crystal  symmetry  theory  R at λ = 450 nm [%]  R at λ = 550 nm [%]  R at λ = 633 nm [%]  R at λ = 650 nm [%]
Cu₂AgZn₂  No. 127  r2SCAN meta-GGA  62  65  73  73
Mg₂Pd₃Sn  No. 166  r2SCAN meta-GGA  53  66  66  66
Y2NiIrAl4  Amm2  r2SCAN meta-GGA  50  52  54  55
Ca₂Ir₄ZnP₃  No. 115  r2SCAN meta-GGA  48  54  54  54
Ti₃RhAl₂C  No. 227  r2SCAN meta-GGA  47  49  50  51
Y₂In₅Ge  No. 47  r2SCAN meta-GGA  71  71  70  69
Mg₁₄NiCu  No. 38  r2SCAN meta-GGA  86  86  85  85
CrRhO₄  No. 109  r²SCAN+U  25  19  20  22
TaV₂Rh  No. 40  r2SCAN meta-GGA  62  70  69  69
Yb2PdGe6  Amm2  r2SCAN meta-GGA  53  59  61  62
inverse perovskite Yb₃PbO  -  r2SCAN meta-GGA  42  40  40  41
CaNiTa₂N₄  No. 63  r2SCAN meta-GGA  40  41  38  37
Nb₄InC₃  No. 194  r2SCAN meta-GGA  57  60  57  56
ZrMnGa2  P4/mmm  r2SCAN meta-GGA  48  52  51  51
Ta₃W₂  No. 139  r2SCAN meta-GGA  50  53  53  53
Sc₂NiGe  No. 11  r2SCAN meta-GGA  46  51  52  53
RhPt₆Al  No. 123  r2SCAN meta-GGA  63  67  67  68
Ti4GeSiN2  P-6m2  r2SCAN meta-GGA  51  53  53  53
Ta₃VMo₄  No. 123  r2SCAN meta-GGA  54  53  55  56
Hf₅B₆  No. 65  r2SCAN meta-GGA  39  42  43  43
Mn3Fe  Cmmm  r2SCAN meta-GGA  59  61  58  58
Sc5SiO5  C2/m  r2SCAN meta-GGA  28  23  22  22
LaCo₂C₂  No. 139  r2SCAN meta-GGA  48  53  54  55
Y₈P₃NS₄  No. 166  r2SCAN meta-GGA  22  9  14  22